First-principles data

Task: estimate the r2SCAN result for a neutral H interstitial defect in Ba4SbS2 (P2_1/m, monoclinic) (28-atom cell, from the pure elements).
Answer: formation energy -1.34 eV

Task: estimate the r2SCAN result for a neutral vacant Zr site in ZrCuAu intermetallic (I4mm, tetragonal) (Zr-rich).
Answer: formation energy 2.01 eV

Task: estimate the r2SCAN result for a neutral Cu vacancy in CsNd2CuSe4 (Cmcm) (Cu-rich).
Answer: formation energy 0.78 eV

Task: estimate the r2SCAN result for a neutral vacant Ta site in Ta4PtZn2 intermetallic (P6/mmm, hexagonal) (Ta-rich).
Answer: formation energy 1.87 eV

Q: What does SCAN give for a neutral vacant Si site (site 6 of 6) in tin silicide SnSi6 (C2/m, monoclinic) (42-atom cell, Sn-rich) (remark: doubtful: it includes the strain energy of another functional's geometry)?
A: The formation energy is 2.37 eV.

Q: What does r2SCAN+rVV10 give for a neutral vacant Al site in gallium aluminum telluride Ga2AlTe3 (C2/m, monoclinic) (Al-rich)?
A: The formation energy is 2.13 eV.

Q: What does r2SCAN give for a neutral vacant N site in erbium molybdenum nitride ErMoN2 (Pnma, orthorhombic) (N-rich)?
A: The formation energy is 2.38 eV.

Q: What does PBEsol give for neutral antisite Hf on the Sc sublattice in Sc2HfZn6 intermetallic (P6/mmm, hexagonal) (27-atom cell, from the pure elements)?
A: The formation energy is 0.41 eV.

Q: What does HSE06 give for a neutral vacant Se site (site 2 of 4) in BaGe3Se4 (Pm, monoclinic) (32-atom cell, from the pure elements)?
A: The formation energy is 2.53 eV.

Task: estimate the PET-OMAD-S (machine-learned potential) result for a neutral native W interstitial in NbW3S6Se2 (P-6m2, hexagonal) (36-atom cell, from the pure elements) (remark: doubtful: it includes the strain energy of another functional's geometry).
Answer: formation energy 1.62 eV

Q: What does r2SCAN give for a neutral vacant Ga site (site 7 of 8) in Ga8PAs4Sb3 (R3m, rhombohedral) (48-atom cell, from the pure elements)?
A: The formation energy is 3.68 eV.

Q: What does r2SCAN give for neutral antisite Ga on the N sublattice in scandium gallium nitride Sc3GaN (Pm-3m, cubic) (35-atom cell, from the pure elements) (remark: doubtful)?
A: The formation energy is 7.95 eV.

Task: estimate the r2SCAN result for a neutral vacant Pt site in MnPt intermetallic (P4/mmm, tetragonal) (Pt-rich).
Answer: formation energy 2.47 eV

Q: What does r2SCAN give for a neutral Sr interstitial in SrCaTi2N4 (P4mm) (32-atom cell, from the pure elements)?
A: The formation energy is 4.32 eV.

Q: What does r2SCAN give for a neutral He interstitial defect in Mg2CuAs2O8 (P-1, triclinic) (26-atom cell, from the pure elements)?
A: The formation energy is 0.74 eV.

Task: estimate the PBEsol result for neutral antisite Cu on the As sublattice (site 2 of 3) in strontium copper arsenide Sr2Cu6As5 (I4/mmm, tetragonal) (26-atom cell, from the pure elements).
Answer: formation energy 0.71 eV

Task: estimate the r2SCAN result for a neutral vacant In site in Sc2Ni2In intermetallic (P4/mbm, tetragonal) (In-rich) (remark: ends as Ni on In's site beside a vacancy of Ni).
Answer: formation energy 2.02 eV

Q: What does r2SCAN give for a neutral vacant P site in yavapaiite-type BaSn(PO4)2 (P-rich)?
A: The formation energy is 12.89 eV.

Task: estimate the r2SCAN result for a neutral vacant S site in kesterite Cu2ZnSnS4 (S-rich).
Answer: formation energy 2.01 eV

Q: What does r2SCAN+SOC give for a neutral vacant In site (next to 1 Au, 3 Pd and 6 Sn) in PdAu3In3Sn3 intermetallic (P3m1, trigonal) (30-atom cell, from the pure elements) (remark: doubtful: it includes the strain energy of another functional's geometry)?
A: The formation energy is 1.28 eV.

Task: estimate the N12 result for a neutral vacant H site in CsRbHOCl (Cm, monoclinic) (30-atom cell, from the pure elements) (remark: doubtful: it includes the strain energy of another functional's geometry).
Answer: formation energy 2.77 eV

Q: What does r2SCAN give for a neutral vacant O site (4-fold site) in potassium lanthanum tantalum oxide KLa2TaO6 (R3, rhombohedral) (30-atom cell, from the pure elements)?
A: The formation energy is 6.51 eV.

Q: What does HSE06 give for a neutral H interstitial defect in Ag5Al3 intermetallic (Cm, monoclinic) (32-atom cell, Ag-rich) (remark: doubtful: it includes the strain energy of another functional's geometry)?
A: The formation energy is 0.97 eV.

Task: estimate the r2SCAN+SOC result for neutral antisite La on the In sublattice in lanthanum indium silicide La2InSi2 (P4/mbm, tetragonal) (30-atom cell, from the pure elements).
Answer: formation energy 0.24 eV